Calculated properties

compound  space group  system  method  off-diagonal share of the phonon thermal conductivity at 300 K in an HSE06 BTE calculation with the mass of one atomic species changed [%]  four-phonon scattering fraction for heat-carrying phonons at 300 K (BTE, HSE06, one element's mass changed) [%]  50% heat accumulation mean free path Λ50 at 300 K from the Boltzmann transport equation (HSE06, mass substitution on one element) [nm]  a-axis phonon thermal conductivity κph at T = 300 K from HSE06 Boltzmann transport with one element's mass artificially changed [W/m-K]  b-axis lattice thermal conductivity κ_lat at 300 K with mass substitution on one element (HSE06, phonon BTE) [W/m-K]  HSE06 phonon thermal conductivity in the c direction at 300 K from the Boltzmann transport equation with the mass of one atomic species changed [W/m-K]
HfNF  P2₁/c  temperature: 300, mass of: Hf, mass: 91.2  Boltzmann equation in the hybrid HSE06, with Hf's mass set to 91.2  12.78  12.7  3.2  2.83  5.12  6.18